{"compound": "Tl2CeF6", "space_group": "Immm", "method": "r2SCAN shifted to the HSE06 gap", "calculated absorption edge offset above Eg [eV]": 0.18, "direct optical absorption onset E_onset at 10 μm⁻¹ [eV]": 2.97, "α_direct at λ = 589 nm [per μm]": 0.00, "ideal PCE at 0.5 μm absorber thickness (direct transitions only) [%]": 6.3}
{"compound": "NaCa2LaSe4", "space_group": "P2/m", "method": "r2SCAN+rVV10 shifted to the HSE06 gap", "calculated absorption edge offset above Eg [eV]": 1.01, "direct optical absorption onset E_onset at 10 μm⁻¹ [eV]": 3.46, "α_direct at λ = 589 nm [per μm]": 0.00, "ideal PCE at 0.5 μm absorber thickness (direct transitions only) [%]": 2.8}
{"compound": "TlHgV2Br8", "space_group": "P1", "method": "r2SCAN+U+rVV10 shifted to the HSE06 gap", "calculated absorption edge offset above Eg [eV]": 1.05, "direct optical absorption onset E_onset at 10 μm⁻¹ [eV]": 2.00, "α_direct at λ = 589 nm [per μm]": 21, "ideal PCE at 0.5 μm absorber thickness (direct transitions only) [%]": 7.3}
{"compound": "NaAlSbH", "space_group": "R-3m", "method": "r2SCAN shifted to the HSE06 gap", "calculated absorption edge offset above Eg [eV]": 0.63, "direct optical absorption onset E_onset at 10 μm⁻¹ [eV]": 3.15, "α_direct at λ = 589 nm [per μm]": 0.00, "ideal PCE at 0.5 μm absorber thickness (direct transitions only) [%]": 5.6}
{"compound": "CeS3", "space_group": "P21/m", "method": "r2SCAN+rVV10 shifted to the HSE06 gap", "calculated absorption edge offset above Eg [eV]": 0.05, "direct optical absorption onset E_onset at 10 μm⁻¹ [eV]": 1.92, "α_direct at λ = 589 nm [per μm]": 17, "ideal PCE at 0.5 μm absorber thickness (direct transitions only) [%]": 26.7}